Computed values

With revPBE, we obtain for L12 AgPt3 a unit cell volume (Z = 1) of 64.77 Å³ and a volume per atom of 16.19 Å³. Calculations on Gd3ZnGaS7 (P63) with PBE+U yield a cell volume of 524.4 Å³ and a number of formula units Z of 2. Calculations on CrB-type HfNi with r2SCAN yield a cell volume V (8 atoms) of 127.1 Å³. Calculations on Ru4Zn2Si3 (I4/mmm, No. 139) with r2SCAN yield a unit cell volume of 229.3 Å³, a number of atoms in the cell of 18 and a volume per atom of 12.74 Å³. With SevenNet-l3i5 (machine-learned potential), we obtain for LiNbO3-type ZnGeO3 (R3c) a unit-cell volume (hexagonal axes, Z = 6) of 298.8 Å³. With PBEsol, we obtain for WRuO4 (P-421m) a conventional cell volume of 128.4 Å³ and a number of formula units Z of 2. Calculations on ScNaSSe (R3m, No. 160) with r²SCAN-L yield a volume of the unit cell (hexagonal axes) of 284.5 Å³ and a number of atoms in the cell of 12. With r2SCAN, we obtain for Ir4Cu (P-3m1, No. 164) a unit-cell volume (5 atoms) of 69.05 Å³.